Simulation summary

layered perovskite Sr₂Nb₂O₇ (Cmc2₁, #36), -2.4% uniaxial strain along [001] by DFT-r2SCAN => maximum distance from O to its first-shell neighbors 2.192 angstrom, average lateral strain 0.678 %
B2 RuAl (Pm-3m), dilute Co solute by DFT-r2SCAN (remark: it replaces Ru) => enthalpy of solution at saturation 0.15 eV, volume change -3.3 Å³ per solute atom
rock-salt CaTe by optB88-vdW => elastic stiffness c33 91.9 GPa, elastic stiffness c44 19.5 GPa, elastic stiffness c66 19.5 GPa
La₃Cu₂Ag (P-3m1, #164) by DFT-r2SCAN => formation energy per atom -0.15 eV per atom
Mg₂SiO₄ (Fd-3m, #227), -3.6% biaxial strain in the (001) plane, other dimensions held by DFT-r2SCAN => softest optical mode frequency at q = 0 (negative if unstable) 218.7 cm⁻¹, average ε_∞ 2.875, directionally averaged long-wavelength refractive index 1.696, birefringence Δn (n_e − n_o) 0.014 [measured: unstrained Mg2SiO4 (forsterite, Pnma): size of the birefringence = 0.035 (at 589 nm); unstrained Mg2SiO4 (olivine): refractive index = 1.651 (at 589 nm, mean index)]
Pt5Cu4Al (P4/mmm) by DFT-r2SCAN => volume-normalised absorption cross-section of a small spherical particle in water over 400–700 nm 19 μm²/μm³, volume-normalised absorption cross-section of a small spherical particle in water over 700–1350 nm 4.2 μm²/μm³
CaFe2C2 (I4/mmm), at 2 GPa by DFT-r2SCAN => volume per atom 11.6 Å³/atom
Rb2HfO3 (Cmcm) by DFT-r2SCAN => volume per atom 19.3 Å³/atom
BaBi2O6 (Fddd), (010) surface, 6.1 Å film by MACE-MPA-0 (machine-learned potential) => specific surface energy 0.65 J/m^2
CoPt9In2 (P4/mmm) by DFT-r2SCAN => shear elastic modulus 70.1 GPa, Young's modulus E 191 GPa, Poisson ratio 0.36, crystal density 18.1 g/cm3, bulk modulus under hydrostatic loading 226 GPa, universal anisotropic index 0.36
alpha-Li₅AlO₄, point defect C_O, site 8c at 0.01 0.51 0.75 by r²SCAN with HSE06 band edges (remark: further charges may be stable) => number of unpaired electrons (q = +4) 0.00, number of unpaired electrons (q = +2) 2, number of unpaired electrons (q = +1) 3, number of unpaired electrons (q = 0) 2, number of unpaired electrons (q = -1) 1, number of unpaired electrons (q = -2) 0.00
ZnInAlO₄ (Cmcm, #63), electrons by HSE06 with spin–orbit coupling => peak τ-scaled power factor σS²/τ at 300 K 2.3 ×10¹⁰ W/(m K² s), peak τ-scaled power factor σS²/τ at 600 K 6.2 ×10¹⁰ W/(m K² s), peak τ-scaled power factor σS²/τ at 900 K 11 ×10¹⁰ W/(m K² s)
Ge₂Te₃ (R-3, #148) by rev-vdW-DF2 => theoretical lowest direct bandgap 0.30 eV
CaFe₂F₁₀ (Pc, #7) by DFT-HSE06 => size of the largest magnetic moment inside any iron atomic sphere 3.21 Bohr magnetons
rock-salt SnTe (Fm-3m) by DFT-PBEsol => formation energy per atom -0.28 eV per atom [measured: formation enthalpy = -61.1 kJ/mol (cubic)]
Ag₂SO₃ (P2₁/c, #14), holes by r²SCAN with spin–orbit coupling => peak τ-scaled power factor σS²/τ at 300 K 10 ×10¹⁰ W/(m K² s), peak τ-scaled power factor σS²/τ at 600 K 21 ×10¹⁰ W/(m K² s), peak τ-scaled power factor σS²/τ at 900 K 28 ×10¹⁰ W/(m K² s)
InP₀.₂₅As₀.₇₅/CdSe₀.₈₇₅S₀.₁₂₅ heterostructure on GaSb(110) by HSE06 with spin–orbit coupling (remark: this method failed a lab check: barrier for electrons) => electron barrier from the first layer into the second layer 0.239 eV
Fe₂Cr₃O₁₂ (Pbcn, #60) by r²SCAN+U (remark: without scattering by spins) => a-axis lattice thermal conductivity κ_lat at 300 K (r2SCAN+U, phonon BTE) 2.85 W/m·K, κ_lat,b (300 K, BTE, r²SCAN+U) 3.13 W/m·K, c-axis lattice thermal conductivity at 300 K from the Boltzmann transport equation with r2SCAN+U 3.99 W/m·K, largest principal value of the r2SCAN+U BTE lattice thermal conductivity tensor at 300 K 3.99 W/m·K, r2SCAN+U BTE mean phonon thermal conductivity at 300 K neglecting phonon-isotope scattering 3.35 W/m·K
AgAlSe₂(101)/KMgF₃(110) interface by r²SCAN+rVV10 => work of interfacial separation 0.79 J/m^2, minimum interfacial distance 1.78 angstrom, dipole potential step across the interface 1.15 eV
BAs(110)/trigonal SiO₂(01-11) interface by r²SCAN+rVV10 => work of interfacial separation 0.82 J/m^2, minimum interfacial distance 1.37 angstrom, dipole potential step across the interface -0.04 eV
Hf3NbRh2 (P4/mmm) by DFT-HSE06 => volume per atom 18.1 Å³/atom
Ga₃AlN₄ (Pm, #6) by Boltzmann equation in r²SCAN => ratio of coherence conductivity κ_c to total lattice thermal conductivity κ_L at 300 K (BTE with the r2SCAN functional) 0.00 %, anisotropy factor κ_lat(max)/κ_lat(min) at T = 300 K from the BTE with the r2SCAN meta-GGA 1.30, smallest principal value of the lattice thermal conductivity tensor at 300 K from the Boltzmann transport equation with r²SCAN 126.53 W/m·K, r2SCAN BTE mode-averaged phonon linewidth normalized by frequency at 300 K 0.30 %, κ_l,avg at T = 300 K (r²SCAN) 141.3 W/m·K
Cu7Ag (P-1) by DFT-r2SCAN => real part ε_1 of the complex permittivity for 633 nm light -10, dielectric loss factor ε″ at 633 nm wavelength 7.6
Zr2NiPt9 (P4/mmm) by r²SCAN with spin–orbit coupling => orbital magnetic moment of nickel with spins along the b axis 0.055 Bohr magnetons, orbital contribution to the Ni magnetic moment with spins oriented along the a axis 0.077 Bohr magnetons